Computed values

| Compound | Space group | System | Method | Remark | Result |
|---|---|---|---|---|---|
| MgZn7O8 | P3m1 | (10-10) surface, ending in MgZnO2 over Zn2O2, from the bulk band edges | r²SCAN | - | valence band maximum below the vacuum level 5.66 eV |
| EuCl3 | P21/m | - | r2SCAN+rVV10 | may be too low, without LO-TO splitting | ω_max 241 cm^-1 |
| ordered Hf₀.₅Ti₀.₅C | R3̄m, #166 | - | r²SCAN | - | volume 11.3 Å3/atom |
| Ta2ZrN3 | Ima2 | - | OFR2 | doubtful: it includes the strain energy of another functional's geometry | E_form -1.54 eV/atom |